Computed values

compound	space group	functional	result
Cr2GeC MAX phase	-	r2SCAN0	C33 298 GPa; C44 114 GPa; C66 86.8 GPa
Ni2AuIn2	P4/mbm	GGA-PBEsol	C33 127.1 GPa; C44 66.08 GPa; VRH Poisson's ratio 0.369; longitudinal wave velocity of the polycrystalline aggregate 3.968 km/s; shear sound speed (polycrystalline) 1.807 km/s; Debye temperature derived from elastic moduli 242.2 K